First-principles data

LaV3O9 in P21/m, terbium dopant on a lanthanum site (Tb_La), under the most favorable growth conditions for the defect
functional: r2SCAN with HSE06 band edges
remark: further charges may be stable
E_f(q = 0, E_F = E_VBM): 0.70 eV

R-3 In6WO12(11-20) covered by P-6m2 TaN(10-10)
functional: r2SCAN+rVV10 with HSE06 band edges
remark: this method failed a lab check: a barrier's change between two metals on one substrate
n-type Schottky barrier: 0.64 eV
p-type Schottky barrier: 3.08 eV

LaPt2Zn in R-3m
functional: r2SCAN meta-GGA
elastic modulus c11: 174 GPa
elastic modulus c12: 82.6 GPa
elastic modulus c13: 82.8 GPa
elastic modulus c33: 136 GPa
elastic modulus c44: 34.1 GPa
elastic modulus c14: 3.2 GPa

I-42d CuBS2(101) on P21/c TaON(100)
functional: r2SCAN+rVV10 with HSE06 band edges
valence band lineup (film measured from the substrate): 2.05 eV
conduction band lineup (film measured from the substrate): 1.71 eV

ordered Hf0.25Ti0.75Mn2 in P3m1
functional: r2SCAN meta-GGA
abs(m_spin) on Hf (SOC): 0.17 μB
abs(m_spin) on Ti (SOC): 0.54 μB

ordered Mg0.5Cd0.5S in R3m, (0001) plane strained biaxially by +1.5%
functional: GLLB-SC
computed bandgap: 3.54 eV

Sr2Bi2O5 in P21/c, at 300 K
functional: r2SCAN meta-GGA
κ_ph: 1.6 W/m·K
k_L (no isotope scattering): 1.6 W/m·K
κ_ph with boundary scattering for 100 nm grains: 1.3 W/m·K
thermal diffusivity of the lattice: 0.76 mm²/s
volumetric heat capacity at constant volume: 2.09 MJ/(m³ K)
heat-capacity-weighted relative anharmonic linewidth (% of phonon frequency): 5.2

Pd9AuIn2 in P4/mmm
functional: r2SCAN meta-GGA
V_zz at the In nucleus: -0.72 ×10²¹ V/m²
asymmetry parameter η of the In EFG tensor: 0.00
magnitude of e²qQ/h at the In site: 13.5 MHz
highest In NQR frequency: 2.25 MHz